Computed values

Formula & Space group & Method & ω$_{log}$ (r2SCAN) [meV] & Electron–phonon coupling constant times mean square phonon energy in r2SCAN [meV²] \\
\hline
ScNi$_{2}$Si & P6$_{3}$/mmc & r2SCAN & 23.4 & 203 \\